Computed values

SevenNet-l3i5 (machine-learned potential) predicts that BeAg2TiSe4 (space group I-42m) has a lowest ω_opt(Γ) (< 0 if imaginary) of 43.33 cm^-1.
optB86b-vdW gives NbCo5 (space group F-43m, cubic) (at 6 GPa) a volume per atom of 11.3 A^3/atom.
rSCAN gives TiFeGe (space group P6_3/mmc, hexagonal) an electronic density of states near the Fermi level (within about 0.2 eV) of 0.810 states/eV per atom.
r²SCAN gives the Mössbauer signal from 193Ir nuclei in Y2Ir4ZnGe3 (space group P-4m2, tetragonal) a site-averaged isomer shift δIS (rel. to Ir metal) of 0.23 mm/s.
r2SCAN+rVV10 predicts that NaSnP (space group P3m1, trigonal) has a modulus of elasticity in shear of 21 GPa and an elastic modulus of 52 GPa.
r²SCAN gives LiLaSe2 (space group R-3m, rhombohedral) a heat of formation of -1.97 eV atom⁻¹.
r²SCAN gives HfTa3Ga2 (space group Fmm2, orthorhombic) a density of 13.77 g/cm3, a formation energy with respect to competing phases of 21 meV/atom, an E_coh per atom of 6.34 eV atom⁻¹ and a DOS(EF) of 0.51 per eV per atom.
r²SCAN gives Ba3Ga2As4 (space group C2/c, monoclinic) a r2SCAN-calculated gap in the absence of spin-orbit effects of 1.16 eV.
HSE gives InGaAlSb3 (space group Cm) (+3% uniaxial strain along [001]) a lowest ω_opt(Γ) (< 0 if imaginary) of 52.25 cm^-1.
HSE06+SOC gives negative charge carriers (e⁻) in CsNa2BO3 (space group Pmmn, orthorhombic) a Seebeck coefficient S at T = 600 K and doping concentration 1e+18 cm⁻³ of -475 μV K⁻¹, a Seebeck coefficient S at T = 600 K and doping concentration 1e+19 cm⁻³ of -280 μV K⁻¹ and a Seebeck coefficient S at T = 600 K and doping concentration 1e+20 cm⁻³ of -111 μV K⁻¹.
r²SCAN predicts that ScAs on top of AlGaSb2(001) has an interfacial energy of 0.93 J/m2.
r²SCAN gives D022 TaPd3 a real part of the relative permittivity at 633 nm of 17 and an Im(ε) at 633 nm of 25.